Computed values

SevenNet-0 (machine-learned potential) gives FeNi6 [Immm] a conventional cell volume of 152.0 Å³ and a number of formula units Z of 2.
r2SCAN+U gives ZnFe$_{7}$Si$_{4}$O$_{16}$ [P2$_{1}$/c] a volume of the conventional unit cell of 616.6 Å³ and a number of formula units Z of 2.
PBEsol gives simple cubic As a volume of the conventional unit cell (1 atom) of 19.57 Å³.
r2SCAN predicts that LiScGe [P$\bar{6}$2m] has a unit cell volume (Z = 3) of 156.9 Å³.
GFN1-xTB (tight binding) gives wurtzite BeTe a conventional cell volume of 85.65 Å³, a number of atoms in the cell of 4 and a volume per atom of 21.41 Å³.
r2SCAN+rVV10 predicts that Rb$_{2}$Pt$_{4}$Pb$_{3}$ [Fmmm] has a cell volume V (36 atoms) of 1278 Å³.
r2SCAN predicts that Na$_{2}$LiBO$_{3}$ [C2] has a cell volume V (Z = 4) of 296.8 Å³.
r2SCAN+D3(BJ) gives CuGaAl [P4/nmm] a volume of the conventional unit cell of 92.56 Å³ and a number of atoms in the cell of 6.